{"formula": "antifluorite Li2Se", "sg": "Fm-3m", "case": "+2% uniaxial strain along [111], other dimensions held", "xc": "DFT (PBE)", "energy relative to the unstrained cell [meV/atom]": 1.378, "uniaxial stress, positive in tension [GPa]": 1.349}